Computed values

ordered RbTa₀.₅Nb₀.₅O₃ (space group Imm2) (applied [010]–[100] shear of +1.12%) was studied in DFT (PBEsol), where its elastic strain energy equals 0.535 meV per atom and its shear stress equals 1.154 GPa.